At the PBEsol+DMFT level, Ag5NiSn2 in #160 shows an electronic specific heat coefficient of 7.480 mJ/(mol K²).